{"formula": "La2Ru2Al3", "sg": "No. 12", "xc": "r2SCAN", "remark": "metallic, and in good metals electrons carry most of the heat", "K/μ": 2.74, "longitudinal wave velocity [km s⁻¹]": 4.67, "shear-wave speed cs [km s⁻¹]": 2.32, "Debye-averaged speed of sound [km s⁻¹]": 2.60, "TD [K]": 281, "minimum lattice contribution to the thermal conductivity [W m-1 K-1]": 0.68}
{"formula": "PtAuF6", "sg": "No. 2", "xc": "HSE06", "electronic dielectric constant": 3.29, "refractive index": 1.81, "refractive index anisotropy (Δn)": 0.189, "reflectance in the transparent region below the gap": 0.084, "electronic contribution to the polarizability [Å³ per formula unit]": 11.6}
{"formula": "MnTaWO6", "sg": "P42nm", "case": "at 600 K", "xc": "r²SCAN+U", "third-order force as a percentage of the second-order force for classical thermal displacements": 21, "percentage of the inverse lifetime of heat-carrying phonons due to four-phonon collisions": 13, "percentage of lattice thermal conductivity from wave-like tunnelling": 22}
{"formula": "La8MgAl7O24", "sg": "No. 221", "xc": "r2SCAN", "average QTAIM charge of La [e]": 2.16, "average QTAIM charge of Mg [e]": 1.75, "average QTAIM charge of Al [e]": 2.59, "average QTAIM charge of O [e]": -1.55}
{"formula": "In2CrS4", "sg": "No. 74", "xc": "r2SCAN", "distance between the nearest chromium and sulfur atoms [angstrom]": 2.47, "distance between the nearest indium and sulfur atoms [angstrom]": 2.50}
{"formula": "Ca8As2S5", "sg": "No. 14", "xc": "r2SCAN", "ρ [g/cm^3]": 2.80, "energy relative to the most stable decomposition products [meV atom⁻¹]": 29, "cohesive energy (E_coh) [eV atom⁻¹]": 4.55}
{"formula": "CsTlIn2ICl3", "sg": "Pm", "case": "on the lattice of RbTlIn2ICl3", "xc": "HSE06", "theoretical lowest direct bandgap [eV]": 2.764}
{"formula": "MgNi4Zn8", "sg": "I4/mmm", "xc": "r2SCAN", "nickel 3d density of states at the Fermi energy per eV per nickel atom": 0.50, "zinc 3d density of states at the Fermi energy per eV per zinc atom": 0.008}
{"formula": "YbIn2P2", "sg": "No. 166", "xc": "r2SCAN", "Yb 5d orbital occupancy per atom": 1.7, "Yb 4f orbital occupancy per atom": 13.8, "band center ε_4f − EF of occupied Yb states [eV]": -0.34, "In 5s orbital occupancy per atom": 1.0, "band center ε_5s − EF of occupied In states [eV]": -6.83, "In 5p orbital occupancy per atom": 1.7}
{"formula": "Ag2CuNi", "sg": "Cmmm", "case": "1 + 1 superlattice", "xc": "EAM (force field)", "θD from elastic constants [K]": 241.8}
{"formula": "Mg2Zn2InNS4", "sg": "P3m1", "xc": "r2SCAN", "ΔEf [eV atom⁻¹]": -1.04}
{"formula": "Y4GeAsS2", "sg": "No. 10", "xc": "r2SCAN", "distance between the nearest yttrium and germanium atoms [angstrom]": 2.83, "distance between the nearest yttrium and arsenic atoms [angstrom]": 2.85, "distance between the nearest yttrium and sulfur atoms [angstrom]": 2.86}
{"formula": "CO2", "sg": "No. 60", "case": "6 GPa", "xc": "HSE06+D3", "me* [m₀]": 0.80}
{"formula": "LaYCo2Si4", "sg": "No. 38", "xc": "r2SCAN", "ΔEf [eV atom⁻¹]": -0.71}
{"formula": "LiTl3U2S6", "sg": "No. 12", "xc": "HSE06", "theoretical E_gap [eV]": 2.24}
{"formula": "Hf2Pd2GaBi", "sg": "No. 122", "xc": "r2SCAN", "Fröhlich α (electrons)": 0.169, "binding energy of the electron polaron [meV]": 3.8, "electron effective mass including polaronic renormalisation [m₀]": 0.54, "Fröhlich electron-phonon coupling parameter for holes": 0.191, "stabilisation energy of the hole polaron [meV]": 4.3, "averaged LO-phonon energy ELO [meV]": 23}
{"formula": "C26H22MnN12", "sg": "No. 2", "xc": "r²SCAN + spin-orbit coupling", "MCA constant [MJ/m³]": 0.0071, "magneto-crystalline anisotropy energy E_MCA [meV per magnetic atom]": 0.027, "spin contribution to the magnetization [T]": 0.09}
{"formula": "AlGeP", "sg": "No. 156", "xc": "r2SCAN", "remark": "signs depend on the cell's orientation", "r33^el [pm/V]": 1.96, "r13^el [pm/V]": -0.39, "r51^el [pm/V]": -0.41, "r22^el [pm/V]": -0.22}
{"formula": "Rh6In5Al", "sg": "No. 65", "xc": "r2SCAN", "theoretical E_gap [eV]": 0.00}
{"formula": "wadeite-type K2TiSi3O9", "xc": "r2SCAN", "ab-plane hole mass [m₀]": 6.6, "hole mass parallel to the c-axis [m₀]": 2.7}
{"formula": "Tl2SrNpSe4", "sg": "No. 10", "xc": "r²SCAN+rVV10", "Tl 6s orbital occupancy per atom": 1.9, "occupied Tl 6s band center relative to the valence band maximum [eV]": -4.64, "Tl 6p orbital occupancy per atom": 0.9, "Np 6d orbital occupancy per atom": 2.3, "Np 5f orbital occupancy per atom": 3.9, "occupied Np 5f band center relative to the valence band maximum [eV]": -1.29}
{"formula": "CsLaS2O8", "sg": "P-3m1", "xc": "PBEsol", "lowest Γ-point phonon frequency excluding acoustic modes (imaginary reported as negative) [cm^-1]": -34.26, "⟨ε∞⟩": 2.469, "directionally averaged long-wavelength refractive index": 1.571, "extraordinary minus ordinary refractive index": -0.027}
{"formula": "TiIrPtCo", "sg": "No. 47", "xc": "PET-OMat-S (machine-learned potential)", "lowest Γ-point phonon frequency excluding acoustic modes (imaginary reported as negative) [cm^-1]": 111.2}
{"formula": "C7H3ClN2O2", "sg": "No. 2", "xc": "G0W0+BSE", "electron–hole binding energy of the lowest direct excitonic state [eV]": 3.241, "E_opt (first bright exciton) [eV]": 4.504, "refractive index at 589 nm including excitonic effects": 1.725}